First-principles data

## HgC4N2H4Br2 [C2/m], n-type conduction
HSE06 + spin-orbit coupling results
thermoelectric power (TEP) at 900 K with doping of 1e+18 per cubic centimetre: -711 μV K⁻¹
thermoelectric power (TEP) at 900 K with doping of 1e+19 per cubic centimetre: -513 μV K⁻¹
thermoelectric power (TEP) at 900 K with doping of 1e+20 per cubic centimetre: -317 μV K⁻¹
thermoelectric power (TEP) at 900 K with doping of 1e+21 per cubic centimetre: -136 μV K⁻¹

## MgCaBaAsP [Cmc2_1], n-type conduction
r²SCAN + spin-orbit coupling results
thermoelectric power (TEP) at 900 K with doping of 1e+18 per cubic centimetre: -552 μV K⁻¹
thermoelectric power (TEP) at 900 K with doping of 1e+19 per cubic centimetre: -364 μV K⁻¹
thermoelectric power (TEP) at 900 K with doping of 1e+20 per cubic centimetre: -186 μV K⁻¹
thermoelectric power (TEP) at 900 K with doping of 1e+21 per cubic centimetre: -89 μV K⁻¹

## ordered Sn0.25Ge0.75Te [R3m], free holes
HSE06 + spin-orbit coupling results
thermoelectric power (TEP) at 900 K with doping of 1e+18 per cubic centimetre: 43 μV K⁻¹
thermoelectric power (TEP) at 900 K with doping of 1e+19 per cubic centimetre: 174 μV K⁻¹
thermoelectric power (TEP) at 900 K with doping of 1e+20 per cubic centimetre: 199 μV K⁻¹

## ordered Hf0.5Zr0.5O2 [P-1], n-type conduction
r²SCAN + spin-orbit coupling results
thermoelectric power (TEP) at 900 K with doping of 1e+18 per cubic centimetre: -746 μV K⁻¹
thermoelectric power (TEP) at 900 K with doping of 1e+19 per cubic centimetre: -547 μV K⁻¹
thermoelectric power (TEP) at 900 K with doping of 1e+20 per cubic centimetre: -351 μV K⁻¹
thermoelectric power (TEP) at 900 K with doping of 1e+21 per cubic centimetre: -167 μV K⁻¹

## KMo3Se3 (potassium molybdenum selenide) [P6_3/m], n-type conduction
HSE06 + spin-orbit coupling results
thermoelectric power (TEP) at 900 K with doping of 1e+18 per cubic centimetre: -4 μV K⁻¹
thermoelectric power (TEP) at 900 K with doping of 1e+19 per cubic centimetre: -4 μV K⁻¹
thermoelectric power (TEP) at 900 K with doping of 1e+20 per cubic centimetre: -2 μV K⁻¹
thermoelectric power (TEP) at 900 K with doping of 1e+21 per cubic centimetre: -34 μV K⁻¹

## AgIn3P2Se2 [P-4m2], electrons
r²SCAN + spin-orbit coupling results
remark: The undoped crystal's own electrons and holes change the coefficient by 10 μV/K or more up to 10¹⁸ per cm³ at 900 K, and the second set's often at heavier doping and lower temperature too. Those values hang on the gap, and on giving electrons and holes the same relaxation time. r2SCAN usually makes a gap too narrow. HSE06 gives these bands a gap of 0.92 eV
thermoelectric power (TEP) at 900 K with doping of 1e+18 per cubic centimetre: -202 μV K⁻¹
thermoelectric power (TEP) at 900 K with doping of 1e+19 per cubic centimetre: -150 μV K⁻¹

## α-Cu2BaS2, n-type conduction
r²SCAN + spin-orbit coupling results
thermoelectric power (TEP) at 900 K with doping of 1e+18 per cubic centimetre: -674 μV K⁻¹
thermoelectric power (TEP) at 900 K with doping of 1e+19 per cubic centimetre: -478 μV K⁻¹
thermoelectric power (TEP) at 900 K with doping of 1e+20 per cubic centimetre: -281 μV K⁻¹
thermoelectric power (TEP) at 900 K with doping of 1e+21 per cubic centimetre: -91 μV K⁻¹

## BaSn2O3 (barium tin oxide) [Imma], free holes
HSE06 + spin-orbit coupling results
thermoelectric power (TEP) at 900 K with doping of 1e+18 per cubic centimetre: 625 μV K⁻¹
thermoelectric power (TEP) at 900 K with doping of 1e+19 per cubic centimetre: 430 μV K⁻¹
thermoelectric power (TEP) at 900 K with doping of 1e+20 per cubic centimetre: 237 μV K⁻¹
thermoelectric power (TEP) at 900 K with doping of 1e+21 per cubic centimetre: 71 μV K⁻¹

## C4H8Li2O8 [P-1], free holes
r²SCAN + spin-orbit coupling results
thermoelectric power (TEP) at 900 K with doping of 1e+18 per cubic centimetre: 789 μV K⁻¹
thermoelectric power (TEP) at 900 K with doping of 1e+19 per cubic centimetre: 590 μV K⁻¹
thermoelectric power (TEP) at 900 K with doping of 1e+20 per cubic centimetre: 391 μV K⁻¹
thermoelectric power (TEP) at 900 K with doping of 1e+21 per cubic centimetre: 188 μV K⁻¹

## Sr4SnTe5 (strontium tin telluride) [I4/mmm], n-type conduction
HSE06 + spin-orbit coupling results
thermoelectric power (TEP) at 900 K with doping of 1e+18 per cubic centimetre: -543 μV K⁻¹
thermoelectric power (TEP) at 900 K with doping of 1e+19 per cubic centimetre: -353 μV K⁻¹
thermoelectric power (TEP) at 900 K with doping of 1e+20 per cubic centimetre: -185 μV K⁻¹
thermoelectric power (TEP) at 900 K with doping of 1e+21 per cubic centimetre: -74 μV K⁻¹

## Bi4Ta2O11 [P-1], holes
r²SCAN + spin-orbit coupling results
remark: The holes are so heavy that they may hop rather than move in bands, which the calculation assumes
thermoelectric power (TEP) at 900 K with doping of 1e+18 per cubic centimetre: 785 μV K⁻¹
thermoelectric power (TEP) at 900 K with doping of 1e+19 per cubic centimetre: 586 μV K⁻¹
thermoelectric power (TEP) at 900 K with doping of 1e+20 per cubic centimetre: 388 μV K⁻¹
thermoelectric power (TEP) at 900 K with doping of 1e+21 per cubic centimetre: 188 μV K⁻¹